δ-CsPbI3 (Pnma)
functional: GGA-PBEsol
volume of the unit cell: 876.6 Å³
number of atoms in the cell: 20

Ru4ZnGeSi3 (Cmcm)
functional: r²SCAN
volume of the unit cell: 464.8 Å³
number of formula units Z: 4

Rh4SnBi (Pmn21)
functional: r²SCAN+rVV10
volume of the unit cell: 195.0 Å³
number of atoms in the cell: 12

PdAuTe4 (C2/m)
functional: r²SCAN+rVV10
volume of the unit cell: 304.6 Å³
number of formula units Z: 2

Li2ScBiTe4 (P2/m)
functional: HSE06
volume of the unit cell: 222.2 Å³
number of atoms in the cell: 8

VCr (Pm-3m)
functional: r²SCAN
volume of the unit cell (2 atoms): 24.26 Å³

Ni2CoSe4 (C2/m)
functional: r²SCAN
volume of the unit cell: 233.5 Å³
number of formula units Z: 2
volume per atom: 16.68 Å³

Ag2NiSn (P4/nmm)
functional: r²SCAN
volume of the unit cell (Z = 2): 132.9 Å³

CdZnO2 (I-42d)
functional: r²SCAN+rVV10
volume of the unit cell (16 atoms): 218.8 Å³

LiAgGa2Se4 (I-4)
functional: r²SCAN
volume of the unit cell (16 atoms): 385.8 Å³
volume per atom: 24.11 Å³

Pb3Bi (Pm-3m)
functional: r²SCAN+rVV10
volume of the unit cell: 123.1 Å³
number of atoms in the cell: 4

PdCl3 (C2/c)
functional: r²SCAN
volume of the unit cell (32 atoms): 740.2 Å³

CsFeO2 (Pbca)
functional: HSE06
volume of the unit cell (Z = 16): 1187 Å³

In3Al3NP5 (P3m1)
functional: CHGNet 0.3.0 (machine-learned potential)
volume of the unit cell (12 atoms): 258.4 Å³
volume per atom: 21.53 Å³

Cr3Si2O7 (P-3m1)
functional: r²SCAN+U
volume of the unit cell (Z = 1): 175.8 Å³

Mg4ZnIn5 (P4/mmm)
functional: r²SCAN
volume of the unit cell (10 atoms): 221.2 Å³

HgCd2TeSe2 (Cm)
functional: Stillinger-Weber (force field)
volume of the unit cell (12 atoms): 358.1 Å³

CoAuTe4 (P2/m)
functional: r²SCAN
volume of the unit cell (Z = 1): 157.7 Å³

MgCd2Sn2Te5 (I-4m2)
functional: HISS
volume of the unit cell: 766.7 Å³
number of atoms in the cell: 20

CoNi2 (P-3m1)
functional: r²SCAN
volume of the unit cell (Z = 1): 31.74 Å³

LiCa2Ga (Fm-3m)
functional: HSE06
volume of the unit cell (Z = 4): 424.3 Å³

Pb2Zn5S7 (R3m)
functional: PBEsol+D3(BJ)
volume of the unit cell (hexagonal axes): 928.4 Å³
number of formula units Z: 3

Li2TiN2 (P-3m1)
functional: LDA
volume of the unit cell: 41.82 Å³
number of atoms in the cell: 5

Ti5SiMo2Ru4 (I4/mmm)
functional: SevenNet-0 (machine-learned potential)
volume of the unit cell: 352.9 Å³
number of atoms in the cell: 24

Mn3O4F2 (P-1)
functional: r²SCAN+U
volume of the unit cell: 184.0 Å³
number of formula units Z: 2

In5Ga3P4As4 (Cm)
functional: HSE06
volume of the unit cell: 799.6 Å³
number of atoms in the cell: 32

24R-SiC (R3m)
functional: Tersoff (force field)
volume of the unit cell (hexagonal axes): 470.3 Å³
number of atoms in the cell: 48

Ti3V2Si3 (P63/mcm)
functional: r²SCAN
volume of the unit cell: 227.7 Å³
number of formula units Z: 2

MgCdHgSe3 (Cm)
functional: r²SCAN
volume of the unit cell (Z = 2): 338.0 Å³

CdHgSe2 (P3m1)
functional: GGA-PBE
volume of the unit cell: 121.5 Å³
number of formula units Z: 1

PbZn2SiN4 (Pmn21)
functional: r²SCAN
volume of the unit cell: 195.5 Å³
number of formula units Z: 2

Mg3Zr4 (I4/mmm)
functional: r²SCAN
volume of the unit cell (14 atoms): 323.6 Å³